DFT results

HSE06 predicts that rhombohedral SrGeF in R-3m has a calculated band gap of 1.09 eV.
r²SCAN+rVV10 predicts that triclinic RbAmI6 in P-1 has a calculated band gap of 0.13 eV.
HSE06 predicts that Mg4ZnO5 in I4/m has a calculated band gap of 5.09 eV.
GW (G0W0 from r²SCAN) gives orthorhombic Mg(OH)F (magnesium hydroxide fluoride) in Pnma a calculated band gap of 9.24 eV.